Computed values

Task: estimate the r2SCAN + SOC result for hole transport in spinel CdSc2S4.
Answer: Seebeck coefficient at 900 K (doping 1e+18 per cm³) 727 μV/K, Seebeck coefficient at 900 K (doping 1e+19 per cm³) 531 μV/K, Seebeck coefficient at 900 K (doping 1e+20 per cm³) 334 μV/K and Seebeck coefficient at 900 K (doping 1e+21 per cm³) 151 μV/K

Task: estimate the HSE06 + SOC result for electrons in Sr3Al2P4 (space group C2/c).
Answer: Seebeck coefficient at 900 K (doping 1e+18 per cm³) -667 μV/K, Seebeck coefficient at 900 K (doping 1e+19 per cm³) -470 μV/K, Seebeck coefficient at 900 K (doping 1e+20 per cm³) -282 μV/K and Seebeck coefficient at 900 K (doping 1e+21 per cm³) -127 μV/K